{"formula": "hexagonal CaPb2Br6", "sg": "#189", "xc": "r2SCAN+rVV10", "density [g/cm³]": 6.17, "energy above competing phases [meV/atom]": 31, "cohesive energy [eV/atom]": 3.36}
{"formula": "KCl", "case": "(110)-cut slab, ca. 9 Å thick, outermost potassium exchanged for sodium", "xc": "r²SCAN", "electron affinity [eV]": 1.70}
{"formula": "BiSbSeTe2", "sg": "R3m", "case": "sheet, 3 layers", "xc": "PBE+D3(BJ)", "cleavage energy [J/m²]": 0.45}
{"formula": "hexagonal SrBeGe", "sg": "#194", "xc": "PBEsol with the coupling to phonons", "Sommerfeld coefficient γ [mJ/(mol K²)]": 2.38}
{"formula": "tetragonal Ir3Pd3Pt4H2", "sg": "#115", "xc": "r²SCAN", "calculated band gap [eV]": 0.00}
{"formula": "orthorhombic NaTiVO5", "sg": "#31", "xc": "r2SCAN+rVV10", "volume [Å³ per atom]": 12.0}
{"formula": "hexagonal PaCo3B2", "sg": "#191", "xc": "GGA-PBE", "volume [Å³ per atom]": 11.0}
{"formula": "rhombohedral Pb3GeBr8", "sg": "#166", "xc": "a switching path", "ideal switching field [MV/cm]": 0.0}